formula, symmetry, method, result
Li2HfN2 (lithium hafnium nitride), P-3m1, r2SCAN meta-GGA, mean Bader charge on lithium atoms 0.85 e; mean Bader charge on hafnium atoms 2.36 e; mean Bader charge on nitrogen atoms -2.03 e
Ca3Ag4Zn2, C2/m, r2SCAN meta-GGA, mean Bader charge on calcium atoms 1.40 e; mean Bader charge on silver atoms -0.90 e; mean Bader charge on zinc atoms -0.29 e
Ca3Pt3Al, Cmcm, r2SCAN meta-GGA, mean Bader charge on calcium atoms 1.38 e; mean Bader charge on platinum atoms -1.89 e; mean Bader charge on aluminum atoms 1.55 e
Ca2Pd2Sn intermetallic, C2/c, r2SCAN meta-GGA, mean Bader charge on calcium atoms 1.38 e; mean Bader charge on palladium atoms -1.14 e; mean Bader charge on tin atoms -0.48 e